Calculated properties

r²SCANh run on tetragonal RbSn2Br5 (space group I4/mcm) finished: unit cell volume = 1080 Å³, number of atoms in the cell = 32